crystal	space group	method	result
Al2AsPO8	I-4	PET-MAD-S 1.6 (machine-learned potential)	cell volume 764.4 Å³; number of atoms in the cell 48; volume per atom 15.92 Å³
Rb4ZrSe4	P-43m	PBEsol	cell volume (Z = 1) 332.0 Å³; volume per atom 36.89 Å³
BaAu	Pm-3m	PBEsol	cell volume 60.14 Å³; number of atoms in the cell 2; volume per atom 30.07 Å³
6H-ZnS	P63mc	AM05	cell volume 230.7 Å³; number of atoms in the cell 12